First-principles data

orthorhombic zinc monoarsenide, (001) surface, top layer Zn, then As, from the bulk band edges; HSE06; surface electron affinity (EA) 3.91 eV
Cd2Si2P3As (No. 5); r2SCAN; min. optical phonon freq. at Γ (imag. as negative) 63.67 1/cm; mean clamped-ion dielectric constant 10.01; direction-averaged n(0) 3.164
Ga3Al2P2Sb3 (No. 160); SevenNet-0 (machine-learned potential); bulk modulus B 53 GPa
Cu4InP10 (copper indium phosphide) (No. 160); r2SCAN; ħω_p 2.21 eV; vF,rms 3.13 ×10⁵ m/s; ρλ 37.1 ×10⁻¹⁶ Ω m²; lowest plasma frequency ωp 1.99 eV; ωp,max 2.32 eV; resistivity–mean free path product along the best axis 35.7 ×10⁻¹⁶ Ω m²
La5Te7 (lanthanum telluride) (No. 12); r2SCAN+rVV10; centre of gravity of the occupied Te 5p states with respect to the Fermi energy -3.23 eV
amorphous GeTeS (atomic ratio Ge:Te:S = 24:14.4:61.6); a learned potential; density (d) 2.987 g/cc; number density (ρN) 32.350 atoms/nm³; mean coordination number ⟨r⟩ 2.500
SnSiO4 (No. 65), under +4.5% shear between [001] and [010]; r2SCAN-L; strain energy 5.024 meV per atom; τ 3.598 GPa
CuMnTiS4 (copper manganese titanium sulfide) (No. 74); r2SCAN; zz component of the Cu electric-field-gradient tensor in its principal axis system -1.35 ×10²¹ V/m²; EFG asymmetry (Cu) 0.75; magnitude of e²qQ/h at the Cu site 7.19 MHz; highest pure quadrupole resonance frequency of copper 3.91 MHz; zz component of the Mn electric-field-gradient tensor in its principal axis system 1.56 ×10²¹ V/m²; EFG asymmetry (Mn) 0.14
MgCo3Zn2 (P-62m); r2SCAN; largest atom-resolved magnetic moment 1.83 μ_B; saturation magnetic polarisation Js 0.76 T; spin polarization ratio at the Fermi energy (absolute value) 67 %; energy of the lowest non-ferromagnetic order relative to the ferromagnetic state 21 meV per magnetic atom
Mn4FeO8 (manganese iron oxide) (No. 12); r2SCAN+U; band gap pressure coefficient -74.5 meV/GPa; calculated band gap volume deformation potential 6.14 eV; calculated derivative of the smallest direct gap with respect to ln V 5.79 eV; d(log moment)/d(log volume) 0.15; modulus of hydrostatic compression 82.4 GPa
WMoS3Se, sheet, -2% uniaxial strain in its plane, at right angles to a shortest lattice vector; r2SCAN; min. optical phonon freq. at Γ (imag. as negative) 130.4 1/cm
CaFeTi2O6 (P42/nmc); r2SCAN+U; mean Bader atomic volume of calcium 10.8 Å3; mean Bader atomic volume of iron 10.2 Å3; mean Bader atomic volume of titanium 6.7 Å3; mean Bader atomic volume of oxygen 12.0 Å3
B1 lithium bromide; r2SCAN; static k value 14.4 [experiment: static permittivity 13.25]
CoRh2Pt (P4/mmm); r2SCAN; nearest-neighbour Co–Rh distance 2.67 Å; nearest-neighbour Rh–Pt distance 2.67 Å
Cu2AlBS4 (No. 82); PET-OMAD-S (machine-learned potential); mean atomic volume 15.8 Å³/atom
ZrHf2NbN4 (zirconium hafnium niobium nitride) (No. 123); r2SCAN; density of states within about 0.2 eV of the Fermi energy 0.341 states/eV per atom
MgAlIn2 (I-4m2), -3% biaxial strain in the (001) plane; PBEsol; min. optical phonon freq. at Γ (imag. as negative) 76.05 1/cm
Sc3RhIn3Sn2 intermetallic (No. 189); HISS; density of states within about 0.2 eV of the Fermi energy 0.259 states/eV per atom
HgAsP (No. 156), electrons as charge carriers; HSE06 + SOC; S (900 K, doping 1e+18 cm⁻³) -204 uV/K; S (900 K, doping 1e+19 cm⁻³) -341 uV/K; S (900 K, doping 1e+20 cm⁻³) -195 uV/K; S (900 K, doping 1e+21 cm⁻³) -86 uV/K
Cs2PbHfSe4 (cesium lead hafnium selenide) (No. 10); PET-OMat-S (machine-learned potential); bulk modulus B 32 GPa
ScNi2B2C (I4/mmm); SevenNet-0 (machine-learned potential); E_f -0.53 eV atom⁻¹
ScCa2BiO6 (R3); r2SCAN (remark: without LO-TO splitting); highest-frequency Γ mode without LO–TO splitting 674 1/cm
NaLiSi2O5·2H2O (C2/c); r2SCAN; phonon contribution to the Helmholtz free energy (T = 50 K) 147 meV per atom; phonon contribution to the Helmholtz free energy (T = 100 K) 146 meV per atom; phonon contribution to the Helmholtz free energy (T = 200 K) 140 meV per atom; phonon contribution to the Helmholtz free energy (T = 298 K) 128 meV per atom; phonon contribution to the Helmholtz free energy (T = 600 K) 63 meV per atom; phonon contribution to the Helmholtz free energy (T = 1000 K) -68 meV per atom
Co2GaAl intermetallic (No. 225); PBEsol; e-ph coupling constant 0.086; 300 K electron mean free path 40.13 nm
Ba3Sr3Bi2N2 (barium strontium bismuth nitride) (No. 194); r2SCAN+rVV10 and r2SCAN; Fröhlich coupling constant α for electrons 1.12; Eb (electron polaron) 30 meV; polaron-renormalized electron effective mass 0.53 m_0; hole Fröhlich coupling constant 0.905; stabilisation energy of the hole polaron 24 meV; hole-polaron mass m_pol 0.30 m_0
TaFe9Al2 (P4/mmm); r2SCAN; width of the hyperbolic region 0.00 eV; average interband ε₂ between 800 and 2500 nm 49
Ti5Zn3 intermetallic (No. 123); r2SCAN; d(log moment)/d(log volume) 2.26; modulus of hydrostatic compression 120 GPa
Pt2ZrIn intermetallic (No. 59); r2SCAN; imaginary part of the interband dielectric function at 0.5 eV 52; imaginary part of the interband dielectric function at 0.75 eV 40; imaginary part of the interband dielectric function at 1 eV 26; imaginary part of the interband dielectric function at 1.25 eV 22; imaginary part of the interband dielectric function at 1.5 eV 22; imaginary part of the interband dielectric function at 2 eV 20
Hf3CN (No. 160); r2SCAN+rVV10; E_f -1.31 eV atom⁻¹
α-zinc diphosphate; HSE06; calculated energy gap 5.94 eV
In substituting for Ga at the As-terminated ErAs(001)/GaAs(001) interface, 1.56 x 10^14 cm^-2; r2SCAN (remark: an idealized interface; this method failed its lab check on Si and Ge); energy for Ga-site substitution in the GaAs interior with respect to the main interfacial site 0.21 eV; energy at the Ga site in the sixth atomic layer of GaAs relative to the main interface site 0.20 eV; relative energy E_rel at the gallium site in the 4th atomic plane of GaAs (main interface site as reference) 0.00 eV; site energy when replacing gallium in the second atomic layer of GaAs, with the main interface site taken as zero 0.09 eV
CaZr(BO3)2 (R-3), at 300 K; r2SCAN; lattice component of thermal conductivity (κl) 7.0 W/(m K); κL (isotopically pure) 7.1 W/(m K); polycrystalline lattice thermal conductivity (100 nm grain size) 5.0 W/(m K); phononic thermal diffusivity 3.0 mm²/s; volumetric heat capacity at constant volume 2.35 MJ/(m³ K); heat-capacity-weighted anharmonic phonon linewidth as a percentage of frequency 1.7